Calculated properties

Q: What does r2SCAN give for tetragonal AuSn5As4 (#139)?
A: The E_hull is 37 meV/atom, the cohesive energy is 3.17 eV/atom, the electronic density of states at the Fermi level N(E_F) is 0.40 per eV per atom, the bare linear specific-heat coefficient γ_b is 9.5 mJ/(mol K²), the calculated density is 7.66 g/cm^3 and the formation enthalpy with spin-orbit coupling is -0.046 eV/atom.

Q: What does r2SCAN give for trigonal NaScCu2P2 (#164)?
A: The E_hull is 0.0 meV/atom, the cohesive energy is 4.06 eV/atom, the electronic density of states at the Fermi level N(E_F) is 0.13 per eV per atom, the bare linear specific-heat coefficient γ_b is 1.86 mJ/(mol K²) and the calculated density is 4.22 g/cm^3.

Q: What does r²SCAN+rVV10 give for tetragonal La2AsTe (#123)?
A: The E_hull is 74 meV/atom, the cohesive energy is 5.34 eV/atom, the electronic density of states at the Fermi level N(E_F) is 0.38 per eV per atom, the bare linear specific-heat coefficient γ_b is 3.56 mJ/(mol K²), the calculated density is 6.32 g/cm^3 and the formation enthalpy with spin-orbit coupling is -1.829 eV/atom.

Q: What does r2SCAN give for tetragonal Ca2MgBiN (#123)?
A: The E_hull is 43 meV/atom, the cohesive energy is 3.61 eV/atom, the electronic density of states at the Fermi level N(E_F) is 0.013 per eV per atom, the bare linear specific-heat coefficient γ_b is 0.15 mJ/(mol K²), the calculated density is 5.12 g/cm^3 and the formation enthalpy with spin-orbit coupling is -1.008 eV/atom.

Task: estimate the r2SCAN result for monoclinic PdRhO4 (#14).
Answer: E_hull 11 meV/atom, cohesive energy 4.18 eV/atom, electronic density of states at the Fermi level N(E_F) 0.13 per eV per atom, bare linear specific-heat coefficient γ_b 1.92 mJ/(mol K²) and calculated density 7.27 g/cm^3

Task: estimate the r2SCAN result for monoclinic Ag5Zn (#8).
Answer: E_hull 13 meV/atom, cohesive energy 2.64 eV/atom, electronic density of states at the Fermi level N(E_F) 0.26 per eV per atom, bare linear specific-heat coefficient γ_b 3.66 mJ/(mol K²) and calculated density 9.99 g/cm^3

Q: What does r2SCAN give for Y2Ni4ZnSi3 (P-4m2)?
A: The E_hull is 0.0 meV/atom, the cohesive energy is 4.99 eV/atom, the electronic density of states at the Fermi level N(E_F) is 0.55 per eV per atom, the bare linear specific-heat coefficient γ_b is 12.9 mJ/(mol K²) and the calculated density is 6.25 g/cm^3.

Task: estimate the r2SCAN result for hexagonal NdAgSn (#186) (remark: 4f levels left out).
Answer: E_hull 0.0 meV/atom, electronic density of states at the Fermi level N(E_F) 0.13 per eV per atom, bare linear specific-heat coefficient γ_b 0.90 mJ/(mol K²), calculated density 8.09 g/cm^3 and formation enthalpy with spin-orbit coupling -0.694 eV/atom

Task: estimate the r2SCAN result for Pd3Au2Zn (Cmmm).
Answer: E_hull 10 meV/atom, cohesive energy 3.73 eV/atom, electronic density of states at the Fermi level N(E_F) 0.26 per eV per atom, bare linear specific-heat coefficient γ_b 3.72 mJ/(mol K²), calculated density 13.87 g/cm^3 and formation enthalpy with spin-orbit coupling -0.297 eV/atom

Q: What does r²SCAN+rVV10 give for monoclinic CrNb2Te6 (#12)?
A: The E_hull is 37 meV/atom, the cohesive energy is 4.05 eV/atom, the electronic density of states at the Fermi level N(E_F) is 0.44 per eV per atom, the bare linear specific-heat coefficient γ_b is 9.36 mJ/(mol K²), the calculated density is 6.87 g/cm^3 and the formation enthalpy with spin-orbit coupling is -0.461 eV/atom.

Q: What does r²SCAN+rVV10 give for orthorhombic La3GeSb (#63)?
A: The E_hull is 80 meV/atom, the cohesive energy is 4.93 eV/atom, the electronic density of states at the Fermi level N(E_F) is 0.70 per eV per atom, the bare linear specific-heat coefficient γ_b is 8.30 mJ/(mol K²), the calculated density is 6.29 g/cm^3 and the formation enthalpy with spin-orbit coupling is -1.026 eV/atom.

Q: What does r2SCAN give for orthorhombic Y3Pd5 (#63)?
A: The E_hull is 0.0 meV/atom, the cohesive energy is 5.04 eV/atom, the electronic density of states at the Fermi level N(E_F) is 0.35 per eV per atom, the bare linear specific-heat coefficient γ_b is 6.64 mJ/(mol K²) and the calculated density is 8.44 g/cm^3.

Q: What does r2SCAN give for orthorhombic Ta3V (#63)?
A: The E_hull is 74 meV/atom, the cohesive energy is 7.12 eV/atom, the electronic density of states at the Fermi level N(E_F) is 1.02 per eV per atom, the bare linear specific-heat coefficient γ_b is 9.60 mJ/(mol K²), the calculated density is 14.34 g/cm^3 and the formation enthalpy with spin-orbit coupling is 0.013 eV/atom.

Q: What does r2SCAN give for hexagonal CaPdGa (#189)?
A: The E_hull is 52 meV/atom, the cohesive energy is 3.73 eV/atom, the electronic density of states at the Fermi level N(E_F) is 0.60 per eV per atom, the bare linear specific-heat coefficient γ_b is 4.23 mJ/(mol K²) and the calculated density is 6.01 g/cm^3.

Q: What does r2SCAN give for orthorhombic Ca2Cu4Al5 (#69)?
A: The E_hull is 84 meV/atom, the cohesive energy is 3.69 eV/atom, the electronic density of states at the Fermi level N(E_F) is 0.28 per eV per atom, the bare linear specific-heat coefficient γ_b is 7.4 mJ/(mol K²) and the calculated density is 3.99 g/cm^3.

Task: estimate the r2SCAN result for tetragonal Mg3NiPd12 (#123).
Answer: E_hull 27 meV/atom, cohesive energy 4.02 eV/atom, electronic density of states at the Fermi level N(E_F) 0.99 per eV per atom, bare linear specific-heat coefficient γ_b 37.4 mJ/(mol K²) and calculated density 9.82 g/cm^3

Q: What does r2SCAN give for rhombohedral K2Zn3ScF12 (#166)?
A: The E_hull is 45 meV/atom, the cohesive energy is 4.08 eV/atom, the electronic density of states at the Fermi level N(E_F) is 0.21 per eV per atom, the bare linear specific-heat coefficient γ_b is 9.2 mJ/(mol K²) and the calculated density is 3.27 g/cm^3.

Q: What does r²SCAN+rVV10 give for rhombohedral Y8GeP3Te4 (#166)?
A: The E_hull is 9 meV/atom, the cohesive energy is 5.45 eV/atom, the electronic density of states at the Fermi level N(E_F) is 0.34 per eV per atom, the bare linear specific-heat coefficient γ_b is 12.8 mJ/(mol K²), the calculated density is 5.52 g/cm^3 and the formation enthalpy with spin-orbit coupling is -1.725 eV/atom.

Q: What does r2SCAN give for CaAgAuZn2 (Imm2)?
A: The E_hull is 66 meV/atom, the cohesive energy is 2.63 eV/atom, the electronic density of states at the Fermi level N(E_F) is 0.35 per eV per atom, the bare linear specific-heat coefficient γ_b is 4.15 mJ/(mol K²), the calculated density is 7.93 g/cm^3 and the formation enthalpy with spin-orbit coupling is -0.369 eV/atom.

Q: What does r2SCAN give for orthorhombic MgHf3Zn4 (#47)?
A: The E_hull is 39 meV/atom, the cohesive energy is 3.53 eV/atom, the electronic density of states at the Fermi level N(E_F) is 0.51 per eV per atom, the bare linear specific-heat coefficient γ_b is 9.68 mJ/(mol K²), the calculated density is 9.73 g/cm^3 and the formation enthalpy with spin-orbit coupling is -0.192 eV/atom.

Q: What does r2SCAN give for hexagonal Mg3AuGa3Ge2 (#189)?
A: The E_hull is 40 meV/atom, the cohesive energy is 2.98 eV/atom, the electronic density of states at the Fermi level N(E_F) is 0.23 per eV per atom, the bare linear specific-heat coefficient γ_b is 4.95 mJ/(mol K²), the calculated density is 6.32 g/cm^3 and the formation enthalpy with spin-orbit coupling is -0.236 eV/atom.

Task: estimate the r2SCAN result for tetragonal BaAu4In4 (#137).
Answer: E_hull 17 meV/atom, cohesive energy 3.31 eV/atom, electronic density of states at the Fermi level N(E_F) 0.43 per eV per atom, bare linear specific-heat coefficient γ_b 9.18 mJ/(mol K²), calculated density 10.37 g/cm^3 and formation enthalpy with spin-orbit coupling -0.508 eV/atom

Q: What does r2SCAN give for tetragonal Hf2ZrP2 (#127)?
A: The E_hull is 87 meV/atom, the cohesive energy is 6.26 eV/atom, the electronic density of states at the Fermi level N(E_F) is 0.34 per eV per atom, the bare linear specific-heat coefficient γ_b is 4.05 mJ/(mol K²), the calculated density is 9.73 g/cm^3 and the formation enthalpy with spin-orbit coupling is -1.220 eV/atom.

Q: What does r2SCAN give for tetragonal Sc5Co2Cu (#140)?
A: The E_hull is 72 meV/atom, the cohesive energy is 4.34 eV/atom, the electronic density of states at the Fermi level N(E_F) is 0.83 per eV per atom, the bare linear specific-heat coefficient γ_b is 15.68 mJ/(mol K²) and the calculated density is 4.61 g/cm^3.